Computed values

According to r²SCAN, tetragonal PtRhCaGe2 [I-4m2] has a states at Fermi level with spin-orbit coupling of 0.48 per eV per atom. At the r²SCAN+rVV10 level, cubic PaFr2I6 [Fm-3m] shows a mean electron mass of 8.40 electron masses. At the r²SCAN level, hexagonal CrBeDy3S7 [P63] shows a mean Bader charge (Dy) of 1.97 e, a mean Bader charge (Be) of 1.68 e, a mean Bader charge (Cr) of 1.35 e and a mean Bader charge (S) of -1.28 e. According to r²SCAN, orthorhombic ordered Hg0.5Zn0.5S [Pmn21] has an elastic constant (C11) of 94.6 GPa, an elastic constant (C12) of 56.9 GPa, an elastic constant (C13) of 41.8 GPa, an elastic constant (C22) of 107 GPa, an elastic constant (C23) of 44.4 GPa and an elastic constant (C33) of 113 GPa. At the r²SCAN level, the (10-14) facet of rhombohedral AgPt2Ni [R-3m] (outermost layer AgPt2Ni, subsurface AgPt2Ni) shows a surface energy of 1.5 J/m². According to r²SCAN, Dy3Si3O10F [P21/c] has an electron mass (at 19° from a) of 0.57 m_e and an electron mass (across that direction) of 0.51 m_e. According to PBEsol, orthorhombic CV2 [Pbcn] (under 5 GPa) has a density of states within about 0.4 eV of the Fermi level of 0.646 states/eV per atom. At the r²SCAN+rVV10 level, hexagonal Hg3AsSe4Br [P63mc] shows a density of 7.22 g/cm³, an energy above competing phases of -6 meV/atom and a cohesive energy of 2.25 eV/atom. At the r²SCAN+rVV10 level, Bi2Se2S [R-3m] (at 300 K) shows a cubic forces at classical thermal displacements percent of harmonic of 18, a four phonon percent of heat carrying phonons scattering of 8 and a tunnelling percent of conductivity of 6. According to r²SCAN+rVV10, the (1 2 0) facet of tetragonal Ta5As4 [I4/m] has a surface energy of 1.6 J/m². According to r²SCAN, tetragonal Cu2SrGe2 [P4/nmm] has a reflectance (450 nm) of 27 %, a reflectance (550 nm) of 57 %, a reflectance (633 nm) of 68 % and a reflectance (650 nm) of 70 %. At the HSE06+SOC level, holes in the valence band of hexagonal ScSrSi4N7 [P63mc] shows a Seebeck coefficient at 600 K (doping 1e+18 per cm³) of 750 μV/K, a Seebeck coefficient at 600 K (doping 1e+19 per cm³) of 552 μV/K, a Seebeck coefficient at 600 K (doping 1e+20 per cm³) of 353 μV/K and a Seebeck coefficient at 600 K (doping 1e+21 per cm³) of 154 μV/K. According to r²SCAN, LaYRu2Co2B4 [C222] (+0.75% uniaxial strain along [100]) has a density of states within about 0.2 eV of the Fermi level of 0.242 states/eV per atom, an energy relative to the unstrained cell of 0.711 meV/atom and a uniaxial stress, positive in tension of 2.263 GPa. At the r²SCAN level, hexagonal Mg6Ca7Si14 [P6/mmm] shows an interband ε2 (0.5 eV) of 4.6, an interband ε2 (0.75 eV) of 7.6, an interband ε2 (1 eV) of 10, an interband ε2 (1.25 eV) of 8.3, an interband ε2 (1.5 eV) of 12 and an interband ε2 (2 eV) of 13. According to r²SCAN, hexagonal In3PdCa3Ge2 [P-62m] has an electrons per atom (filled shells, Pd 4d) of 9.4, a band centre from the Fermi level (filled shells, Pd 4d) of -3.06 eV, an electrons per atom (filled shells, In 5s) of 1.2, a band centre from the Fermi level (filled shells, In 5s) of -5.71 eV, an electrons per atom (filled shells, In 5p) of 2.4 and a band centre from the Fermi level (filled shells, In 5p) of -2.83 eV. At the r²SCAN level, monoclinic ScMnCuSe3 [P21/m] shows a field gradient Vzz (Cu) of 1.53 ×10²¹ V/m², a field gradient's asymmetry (Cu) of 0.03, a quadrupole coupling size (Cu) of 8.12 MHz, a highest NQR line (Cu) of 4.06 MHz, a field gradient Vzz (Mn) of -1.90 ×10²¹ V/m² and a field gradient's asymmetry (Mn) of 0.98. According to r²SCAN, Na3NiH5 [Cmcm] has an electron Frohlich coupling of 1.74, an electron polaron binding of 73 meV, an electron polaron mass of 0.79 m_e, a hole Frohlich coupling of 4.06, a hole polaron binding of 176 meV and a hole polaron mass of 8.0 m_e. At the r²SCAN level, rhombohedral ZnRhCo2Sc4 [R-3m] shows a shear modulus of 58.7 GPa, a Young's modulus of 148 GPa, a Poisson ratio of 0.26, a density of 5.81 g/cm³, a hydrostatic bulk modulus of 102 GPa and a universal anisotropy index of 0.01. At the r²SCAN with HSE06 band edges level, a vacancy on the Sr sublattice (V_Sr) in strontianite (strontium carbonate) (remark: further charges may be stable) shows an emission width at 300 K (electron capture at charge -1) of 0.80 eV. According to r²SCAN, orthorhombic Al10Rh2La [Cmcm] has an interband ε2 (0.5 eV) of 70, an interband ε2 (0.75 eV) of 56, an interband ε2 (1 eV) of 45, an interband ε2 (1.25 eV) of 40, an interband ε2 (1.5 eV) of 35 and an interband ε2 (2 eV) of 33. According to r²SCAN+rVV10, Y6PtI10 [P-1] has a mean Bader charge (Y) of 1.78 e, a mean Bader charge (Pt) of -3.39 e and a mean Bader charge (I) of -0.73 e. At the r²SCAN level, tetragonal Ga9ZnY2 [P4/mmm] shows a shear modulus of 32.6 GPa, a Young's modulus of 84.5 GPa, a Poisson ratio of 0.30, a density of 6.51 g/cm³, a hydrostatic bulk modulus of 69.2 GPa and a universal anisotropy index of 0.61. At the HSE03 level, BaCu2S2 [I41/amd] (-2% biaxial strain in the (001) plane) shows a calculated band gap of 2.5 eV. In experiments on unstrained BaCu2S2 (α, Pnma), the band gap is 2.3 eV. At the r²SCAN level, orthorhombic CoNbAs [Pnma] shows a net moment of 0.3 μB per atom.